Calculated properties

GdYO2S in P3m1, no. 156
functional: r2SCAN
electron mass (in the ab plane): 0.87 m_e
electron mass (along c): 1.1 m_e